Calculated properties

Task: estimate the r2SCAN+rVV10 with HSE06 band edges result for tetragonal BaTiO3(100) contacted by tetragonal MnAl(001) (remark: this method failed a lab check: a barrier's change between two metals on one substrate).
Answer: electron barrier 0.146 eV and hole barrier 3.14 eV